Crystal; Space group; Functional; Electronic band gap at the r2SCAN level without SOC [eV]
Ag1 Cu1 In2 Te4; I-4, #82; DFT (r2SCAN); 0.49
Au1 Co1 S2; P6₃/mmc, #194; DFT (r2SCAN); 0.55
Cs1 Lu1 S3 Zn1; Cmcm, #63; DFT (r2SCAN); 3.06
Cs2 F6 Ga1 Tl1; Fm-3m, #225; DFT (r2SCAN); 5.43
C6H8N2O2S; P-1; DFT (r2SCAN); 2.79
O12 Se2 Tl1 V3; P6₃, #173; DFT (r2SCAN); 2.81
Ca1 O1 Se1 Zn1; Pnma, #62; DFT (r2SCAN); 2.66
Cl6 Ir1 Li2 Na1; R3, #146; DFT (r2SCAN); 2.47
Ni1 P2 Rb2; Cmcm, #63; DFT (r2SCAN); 0.71
Pb4MgTi2WO12; I4/mmm; DFT (r2SCAN); 2.21
Br1 P1 Sr1 Zn1; R-3m, #166; DFT (r2SCAN); 1.29
Ni1 O7 P2; P2₁, #4; DFT (r2SCAN); 0.92
Ca(AsF6)2; I-42d; DFT (r2SCAN); 6.63
Bi1 Rb1 S4 Si1; P2₁/c, #14; DFT (r2SCAN); 2.30
K1 Na1 O4 Os1; I-4, #82; DFT (r2SCAN); 1.47
Cl1 Li2 Rb1 Te1; I4mm, #107; DFT (r2SCAN); 2.72
RbKBeBr4; P21/m; DFT (r2SCAN); 5.32
sodium yttrium orthosilicate (NaYSiO₄); Pnma, #62; DFT (r2SCAN); 4.98
H5 I2 P1; Cm, #8; DFT (r2SCAN); 4.06
Be2 Cl6 Cs1 K1; C2/c, #15; DFT (r2SCAN); 6.05